Computed values

Crystal & Space group & System & Theory & ΔM_tot per vacancy [μ_B] \\
\hline
Sr6BeTh6F30 & R-3 & neutral Th vacancy & r2SCAN+rVV10 & 0.00 \\
SrMg2Pd & Cmcm & neutral vacancy on the Sr sublattice (VSr) & DFT (r2SCAN) & 0.00 \\